Calculated properties

| Compound | Space group | Functional | Volume of the unit cell [Å³] | Number of atoms in the cell | Volume per atom [Å³] |
|---|---|---|---|---|---|
| Na2CdSnSe4 | I-4 | r2SCAN+rVV10 | 471.8 | 16 | 29.49 |